DFT (r2SCAN) gives CrRb$_{3}$S$_{4}$ in #42 a volume of the unit cell of 996.2 Å³ and a number of atoms in the cell of 32.